Computed values

Within HSE06 + spin-orbit coupling, holes in AgBO2 (space group C2/c) is found to have a Seebeck coefficient at 900 K and a carrier concentration of 1e+18 cm⁻³ of 797 μV K⁻¹, a Seebeck coefficient at 900 K and a carrier concentration of 1e+19 cm⁻³ of 599 μV K⁻¹, a Seebeck coefficient at 900 K and a carrier concentration of 1e+20 cm⁻³ of 401 μV K⁻¹ and a Seebeck coefficient at 900 K and a carrier concentration of 1e+21 cm⁻³ of 211 μV K⁻¹.
Within DFT (r2SCAN), Sc3TiIr4 (space group P4/mmm) is found to have an imaginary part of the interband dielectric function at 3 eV of 15 and an imaginary part of the interband dielectric function at 5 eV of 16.
Within MGGAC, trigonal B<sub>3</sub>GaSb<sub>4</sub> (space group P3m1, No. 156) is found to have an average DOS within approximately ±0.2 eV of the Fermi level of 0.082 states/eV per atom.
orthorhombic MnO(SO<sub>4</sub>) (space group Pnma, No. 62) was studied in r²SCAN+U (remark: without LO-TO splitting), where its highest optical phonon frequency at Γ equals 1212 cm^-1.
Within DFT (r2SCAN), monoclinic LaDy<sub>3</sub>S<sub>6</sub> (space group P2<sub>1</sub>/m, No. 11) is found to have an rms vibrational amplitude of S in the a direction at 298 K of 0.088 Å, an rms vibrational amplitude of S in the b direction at 298 K of 0.087 Å and an rms displacement of S along c at 298 K of 0.086 Å.
AgBi3O2(PO4)2 (space group P1) was studied in r²SCAN with HSE06 band edges, where its Fermi-level limit for hole doping measured upward from the top of the valence band equals 1.29 eV and its E<sub>C</sub> − E<sub>F</sub> at the n-type dopability limit equals 1.97 eV.
Within r²SCAN+rVV10, tetragonal BiMgO<sub>2</sub>F (space group P4mm, No. 99) (at T = 300 K) is found to have a lattice thermal conductivity (κ<sub>l</sub>) along [100] of 9.6 W/m·K, a κ<sub>L</sub>,b of 9.6 W/m·K and a c-axis lattice thermal conductivity of 3.7 W/m·K.
Within DFT (r2SCAN), Y3Mg3Au2Zn (space group P-62m) is found to have a mean Bader basin volume V<sub>Bader</sub> of Y of 17.5 Å^3, a mean Bader basin volume V<sub>Bader</sub> of Mg of 8.7 Å^3, a mean Bader basin volume V<sub>Bader</sub> of Au of 41.2 Å^3 and a mean Bader basin volume V<sub>Bader</sub> of Zn of 42.4 Å^3.
triclinic Cr<sub>2</sub>Am(P<sub>2</sub>O<sub>7</sub>)<sub>2</sub> (space group P-1, No. 2) was studied in r²SCAN+U, where its Cr-projected spin moment magnitude from a calculation with spin-orbit coupling equals 2.47 μ_B and its Am-projected spin moment magnitude from a calculation with spin-orbit coupling equals 6.24 μ_B.
SrPdNpS3 (space group P21/m) was studied in DFT (r2SCAN), where its J<sub>s</sub> equals 0.29 T.
tetragonal Rb<sub>2</sub>GeH<sub>5</sub>F (space group I4mm, No. 107) was studied in PET-MAD-S 1.6 (machine-learned potential), where its B<sub>0</sub> equals 17 GPa.
monoclinic Na<sub>3</sub>PaNp<sub>2</sub>Te<sub>6</sub> (space group C2/m, No. 12) was studied in r²SCAN+rVV10, where its Pa-projected spin moment magnitude from a calculation with spin-orbit coupling equals 1.28 μ_B, its Np-projected spin moment magnitude from a calculation with spin-orbit coupling equals 3.77 μ_B and its total m<sub>s</sub> (with SOC) equals 9.68 μB per formula unit.
Within DFT (r2SCAN), triclinic Rh<sub>2</sub>Pd<sub>3</sub>Pt<sub>2</sub> (space group P-1, No. 2) is found to have an EFG V<sub>zz</sub> (Rh) of -0.93 ×10²¹ V/m² and an electric field gradient asymmetry η at the rhodium nucleus of 0.62.
Within hybrid DFT (HSE06), La12Cu5AlSi3Se9S19 (space group P1) is found to have a calculated E<sub>g</sub> (direct) of 2.77 eV.
Within r²SCAN+D3(BJ), monoclinic SrAgO<sub>2</sub> (space group C2/m, No. 12) (remark: doubtful) is found to have a ⟨ε<sub>∞</sub>⟩ of 9.363 and a mean long-wavelength refractive index of 3.060.
Within DFT (r2SCAN), a neutral S-on-Se antisite (site 3 of 3) in Cd7ZnS5Se3 (space group P3m1) (48-atom cell) is found to have an average outward breathing displacement of the defect's nearest neighbours of -0.090 Å and a maximum displacement of a host atom from its unrelaxed position of 0.092 Å.
a film of Ni<sub>3</sub>Si (100) on Y<sub>2</sub>SiO<sub>5</sub> (20-1) was studied in r²SCAN+rVV10, where its minimum interfacial distance equals 1.90 Å and its interfacial dipole energy equals 1.36 eV.
Within DFT-PBEsol, cubic CdSnBi<sub>2</sub> (space group Fm-3m, No. 225) is found to have a lowest q = 0 optical phonon frequency ν<sub>opt</sub> (minus sign if imaginary) of 58.36 cm^-1.
Zn<sub>0.65</sub>Sn<sub>0.35</sub>O<sub>1.35</sub> glass was studied in r²SCAN+rVV10 (remark: a learned potential made the glass; this method failed its lab check; its conductivities tend to be low), where its AF thermal conductivity at 100 K equals 0.470 W/m·K, its AF thermal conductivity at 150 K equals 0.610 W/m·K, its AF thermal conductivity at 200 K equals 0.705 W/m·K, its AF thermal conductivity at 250 K equals 0.771 W/m·K, its AF thermal conductivity at 400 K equals 0.871 W/m·K and its AF thermal conductivity at 500 K equals 0.901 W/m·K.
monoclinic Li<sub>2</sub>Be<sub>2</sub>S<sub>3</sub> (space group C2/c, No. 15) was studied in DFT (r2SCAN), where its energy above the hull (EAH) equals 52 meV atom⁻¹, its cohesion energy equals 4.10 eV per atom and its mass per unit volume equals 2.06 g/cm3.
ZnInGaSnN4 (space group Pm) was studied in DFT-PBEsol, where its G<sub>VRH</sub> equals 66.53 GPa, its polycrystalline Young's modulus (Hill) equals 173.4 GPa, its highest Gamma-point phonon wavenumber of the calculated cell equals 652.9 cm^-1, its energy relative to the composition-weighted average of ZnGa<sub>2</sub>SnN<sub>4</sub> and ZnIn<sub>2</sub>SnN<sub>4</sub> in their Pmm2 forms equals 5.764 meV atom⁻¹, its ν (Hill average) equals 0.303 and its polycrystalline P-wave velocity equals 5.992 km/s.
cubic SrCuGa (space group P2<sub>1</sub>3, No. 198) was studied in DFT (r2SCAN), where its rigidity modulus equals 17.7 GPa, its Young's modulus E equals 47.7 GPa, its lateral contraction ratio ν equals 0.35, its mass per unit volume equals 5.19 g/cm3, its bulk modulus −V(∂P/∂V) equals 51.8 GPa and its Ranganathan–Ostoja-Starzewski anisotropy index equals 0.71.
tetragonal MgSc<sub>2</sub>Pd<sub>3</sub> (space group P4/mmm, No. 123) (uniaxial strain ε = +2.4% along [110]) was studied in DFT (r2SCAN), where its lowest q = 0 optical phonon frequency ν<sub>opt</sub> (minus sign if imaginary) equals 76.30 cm^-1.
filled skutterudite Fe4P12Sm was studied in DFT (r2SCAN), where its Sm 5d PDOS at E<sub>F</sub> (states/eV/Sm atom) equals 0.064, its Fe 3d PDOS at E<sub>F</sub> (states/eV/Fe atom) equals 0.72 and its P 3p PDOS at E<sub>F</sub> (states/eV/P atom) equals 0.24.
The Sn-Sn pair (Sn<sub>Zn</sub>–Sn<sub>Zn</sub>) in ZnO was studied in DFT (r2SCAN), where its metastable trap level E<sub>t</sub> − E<sub>v</sub> (+3/+2) equals 0.60 eV.
Within DFT (r2SCAN), orthorhombic Ba<sub>2</sub>RhPtIn<sub>4</sub> (space group Amm2, No. 38) is found to have a calculated electronic band gap E<sub>g</sub> with SOC included of 0.00 eV.
the (11-1) arsenopyrite-type RhSb<sub>2</sub> surface was studied in DFT (r2SCAN), where its surface energy γ equals 1.2 J/m².
Ni<sub>2</sub>Si (100) deposited on Y<sub>2</sub>SiO<sub>5</sub> (20-1) was studied in r²SCAN+rVV10 with HSE06 band edges (remark: this method failed a lab check: a barrier's change between two metals on one substrate), where its n-type Schottky barrier height equals 2.54 eV and its p-type Schottky barrier height equals 4.02 eV.
Within hybrid DFT (HSE06), Ag3Cl2F6Pt (space group C2/m) is found to have a max abs(m) in Ag atomic spheres of 0.26 μ_B and a max abs(m) in Cl atomic spheres of 0.12 μ_B.
Within DFT (r2SCAN), cubic ZrPdSn (space group F-43m, No. 216) (at T = 600 K) is found to have a third-order anharmonic force in classically sampled thermal configurations as a percent of the harmonic force of 19, a 100 × τ<sub>4ph</sub>⁻¹/τ<sub>total</sub>⁻¹ for heat-carrying modes of 10 and a coherence contribution to lattice thermal conductivity in percent of 1.
Within DFT (r2SCAN), rhombohedral BaGe(SO<sub>4</sub>)<sub>2</sub> (space group R-3m, No. 166) is found to have an elastic constant C<sub>11</sub> of 97.4 GPa, an elastic constant C<sub>12</sub> of 35.4 GPa, an elastic constant C<sub>13</sub> of 44.7 GPa, an elastic constant C<sub>33</sub> of 122 GPa, an elastic constant C<sub>44</sub> of 9.7 GPa and an elastic constant C<sub>14</sub> of 3.2 GPa.
PrNi2 (space group Fd-3m) was studied in DFT (r2SCAN), where its reflectance at a wavelength of 450 nm equals 61 %, its reflectance at a wavelength of 550 nm equals 60 %, its reflectance at a wavelength of 633 nm equals 58 % and its reflectance at a wavelength of 650 nm equals 57 %.